Computed values

DFT-r2SCAN gives Ba2ScAlO5 (Cm, monoclinic) a highest frozen-ion linear electro-optic coefficient of 0.66 pm/V.